Calculated properties

## O6 Pb1 Sr2 Zr1 in #146
GGA-PBEsol results
cell volume V (hexagonal axes, Z = 3): 426.6 Å³

## Na2NiRhO4 in P2/m
r²SCAN+U results
unit-cell volume: 83.68 Å³
number of formula units Z: 1
volume per atom: 10.46 Å³

## Ba2 O6 Pr1 Sb1 in #148
r²SCANh results
unit cell volume (hexagonal axes, 30 atoms): 477.0 Å³

## Hf1 Mo2 Si8 Ti1 in #3
r²SCAN results
unit cell volume: 170.1 Å³
number of formula units Z: 1